First-principles data

When MgGaRhO₄ (P4₁22, tetragonal) is calculated with r2SCAN, the B/G is 2.57, the longitudinal wave speed cL is 7.01 km s⁻¹, the transverse sound velocity is 3.55 km s⁻¹, the mean sound speed is 3.98 km s⁻¹, the θ_Debye is 536 K and the lower limit of lattice thermal conductivity is 1.6 W/(m·K). When Sc3AsSe (P21/m) is calculated with r2SCAN (remark: metallic, and in good metals electrons carry most of the heat), the B/G is 1.76, the longitudinal wave speed cL is 5.57 km s⁻¹, the transverse sound velocity is 3.17 km s⁻¹, the mean sound speed is 3.52 km s⁻¹, the θ_Debye is 375 K and the lower limit of lattice thermal conductivity is 0.85 W/(m·K). We ran r²SCAN+rVV10 on Ag₂GeSe₂S (Cmc2₁, orthorhombic) and found that its B/G is 4.02, its longitudinal wave speed cL is 3.52 km s⁻¹, its transverse sound velocity is 1.52 km s⁻¹, its mean sound speed is 1.72 km s⁻¹, its θ_Debye is 178 K and its lower limit of lattice thermal conductivity is 0.44 W/(m·K). When ordered SnTe₀.₂Se₀.₈ (I4, tetragonal) is calculated with r²SCAN+rVV10, the B/G is 2.94, the longitudinal wave speed cL is 3.06 km s⁻¹, the transverse sound velocity is 1.48 km s⁻¹, the mean sound speed is 1.66 km s⁻¹, the θ_Debye is 163 K and the lower limit of lattice thermal conductivity is 0.36 W/(m·K).